{"compound": "cubic NF₃", "space_group": "I23, cubic", "method": "r2SCAN+rVV10", "unit cell volume [Å³]": 522.9, "number of formula units Z": 8, "volume per atom [Å³]": 16.34}
{"compound": "Tl3YF6", "space_group": "P21/c", "method": "DFT-r2SCAN", "unit cell volume (20 atoms) [Å³]": 408.0}